According to r2SCAN+rVV10, iridium (001)/Hf-terminated orthorhombic perovskite-type strontium hafnate (010) has a spacing of 2.06 Å. According to r2SCAN+rVV10, Pt3Sn(111) on Li2O(111) (antifluorite structure) has a spacing of 2.37 Å. At the r2SCAN+rVV10 level, TiAl(101) on PtCoO2(01−12) (delafossite structure) shows a spacing of 1.60 Å. At the r2SCAN+rVV10 level, Au(001) on CeO2(110) (fluorite structure) shows a spacing of 2.44 Å. At the r2SCAN+rVV10 level, scandium trialuminide (111)/ThH2-type diplatinum silicide (100) shows a spacing of 2.12 Å. At the r2SCAN+rVV10 level, potassium (110)/antifluorite-type sodium oxide (110) shows a spacing of 2.55 Å. At the r2SCAN+rVV10 level, Hf(0001) on LiGaO2(010) (β-NaFeO2 structure) shows a spacing of 2.12 Å. According to r2SCAN+rVV10, CuZn(110) on TiO2(101) (rutile structure) has a spacing of 1.78 Å. At the r2SCAN+rVV10 level, rhodium (111)/Ti-terminated 211 MAX-type Ti2AlN (0001) shows a spacing of 2.15 Å. According to r2SCAN+rVV10, TiAl(101) on LaAlO3(10−10) (rhombohedral perovskite structure) has a spacing of 1.34 Å. At the r2SCAN+rVV10 level, Ni(001) on Ru-ended RuSi(111) (caesium chloride structure) shows a spacing of 1.85 Å. At the r2SCAN+rVV10 level, TiAl(101) on BeAl2O4(100) (olivine structure) shows a spacing of 2.05 Å. At the r2SCAN+rVV10 level, thallium (0001)/alumina (11−20) (corundum type) shows a spacing of 2.43 Å. According to r2SCAN+rVV10, TiAl(101) on Al-ended AlB2(0001) (aluminium diboride structure) has a spacing of 2.23 Å. According to r2SCAN+rVV10, iridium (001)/Ta-terminated tantalum nitride (0001) (ε-TaN type) has a spacing of 1.92 Å. According to r2SCAN+rVV10, Pb(111) on GaN(11−20) (wurtzite structure) has a spacing of 2.30 Å. According to r2SCAN+rVV10, Rh(111) on ZnTiO3(0001) (ilmenite structure) has a spacing of 1.96 Å. According to r2SCAN+rVV10, tungsten (110)/rock salt-type lithium chloride (001) has a spacing of 2.88 Å. According to r2SCAN+rVV10, K(110) on La-ended La2SiO5(010) (X1 oxyorthosilicate structure) has a spacing of 2.16 Å. According to r2SCAN+rVV10, cobalt (0001)/lithiophosphate-type lithium phosphate (110) has a spacing of 2.49 Å. According to r2SCAN+rVV10, NiAl(110) on CaO(110) (rock salt structure) has a spacing of 2.29 Å. At the r2SCAN+rVV10 level, rhenium (0001)/orthorhombic perovskite-type strontium hafnate (001) shows a spacing of 1.62 Å. At the r2SCAN+rVV10 level, Ba(110) on Hf-ended SrHfO3(010) (orthorhombic perovskite structure) shows a spacing of 2.01 Å. At the r2SCAN+rVV10 level, Pt3Sn (111)/fluorite-type calcium fluoride (111) shows a spacing of 2.55 Å.